Simulation summary

[r²SCAN] BaMg9Ga3 [C2/m]: shear modulus G = 27.3 GPa, E-modulus = 67.1 GPa, ν = 0.23, ρ = 3.20 g/cc, bulk modulus = 41.4 GPa, universal elastic anisotropy index = 0.24
[r²SCAN] Ru2TbSi2 [No. 139]: C11 = 288 GPa, C12 = 127 GPa, C13 = 98.6 GPa, C33 = 236 GPa, C44 = 78.7 GPa, C66 = 127 GPa